triclinic Zn$_4$Sn$_2$SiGeN$_8$ (P1) by DFT-PBE -> cell volume 199.6 Å³, number of formula units Z 1, volume per atom 12.48 Å³